At the HSE06 level, RbNd2CuS4 (Cmcm) (remark: 4f levels left out) shows a calculated band gap of 1.83 eV.
At the HSE06 level, TaMnSe5 (#11) (uniaxial ε_[010] = +1.5%, ε⊥ = 0) (remark: not the ground state) shows a calculated band gap of 0.00 eV.
According to HSE06, Ba2SnF8 (#12) has a calculated band gap of 6.73 eV.
According to r2SCAN, monoclinic TmO(OH) (remark: 4f levels left out) has a calculated band gap of 4.76 eV.